Simulation summary

We ran DFT (r2SCAN) on Pt3Cs2As4 (Fmmm) and found that its magnetic moment is 0.00 μB per formula unit.
When Y2PoS (R-3m) is calculated with DFT-PBEsol, the magnetic moment is 0.00 μB per formula unit.
When PuAl2 (Fd-3m) is calculated with DFT-PBEsol (remark: not the ground state), the magnetic moment is 5.5 μB per formula unit.
We ran DFT (r2SCAN) on Ru2LaKO6 (Imm2) and found that its magnetic moment is 4.0 μB per formula unit.
When Si8O17 (Cmm2) is calculated with DFT (r2SCAN), the magnetic moment is 0.00 μB per formula unit.
We ran hybrid DFT (HSE06) on Cs2MnVBr6 (Fm-3m) and found that its magnetic moment is 8.0 μB per formula unit.
We ran r²SCAN+D4 on Nb4Te4I3Cl9 (P1) and found that its magnetic moment is 0.00 μB per formula unit.
We ran DFT-PBEsol on Ni2BaP2O8 (R-3) (remark: other calculations of this phase find no net moment) and found that its magnetic moment is 4.00 μB per formula unit.
When FeMnO2 (I41/amd) is calculated with AM05 (remark: another spin order may be lower), the magnetic moment is 8.60 μB per formula unit.
We ran DFT (r2SCAN) on monoclinic europium oxyhydroxide and found that its magnetic moment is 6.0 μB per formula unit.
When FeBaO3 (P63/mmc) is calculated with DFT-PBEsol (remark: other calculations of this phase find no net moment), the magnetic moment is 2.0 μB per formula unit.
When CaTe3 (C2/m) is calculated with r²SCAN+rVV10, the magnetic moment is 0.00 μB per formula unit.
We ran DFT-PBE on BiSbO3 (F-43m) and found that its magnetic moment is 0.00 μB per formula unit.
We ran DFT (r2SCAN) on VZrHfN3 (I4mm) (remark: doubtful; another spin order may be lower) and found that its magnetic moment is 2.16 μB per formula unit.
We ran DFT-PBEsol on CuIrFe4Ge2 (P-4m2) (remark: another spin order may be lower) and found that its magnetic moment is 8.44 μB per formula unit.
We ran DFT-PBE on lead metasilicate (P21/c) and found that its magnetic moment is 0.00 μB per formula unit.
We ran DFT (r2SCAN) on Zn2Pt5Ni3 (Cmmm) and found that its magnetic moment is 3.41 μB per formula unit.
We ran DFT (r2SCAN) on NiCaIO6 (P312) and found that its magnetic moment is 1.00 μB per formula unit.
We ran DFT (r2SCAN) on RuPt2CoSi4 (Pm) and found that its magnetic moment is 0.26 μB per formula unit.
When ScSbSe3 (P21/m) is calculated with r²SCAN+D4, the magnetic moment is 0.00 μB per formula unit.
We ran DFT (r2SCAN) on AlFe7 (I4/mmm) and found that its magnetic moment is 17.6 μB per formula unit.
When Pd5Eu2Ge4 (Cmce) is calculated with PBE+U (remark: another spin order may be lower), the magnetic moment is 14.29 μB per formula unit.
When Ti2Cr2AgCuS8 (Imm2) is calculated with DFT-PBEsol (remark: another spin order may be lower), the magnetic moment is 5.98 μB per formula unit.
We ran DFT (r2SCAN) on Ni4CoFe (Pm) (remark: another spin order may be lower) and found that its magnetic moment is 7.57 μB per formula unit.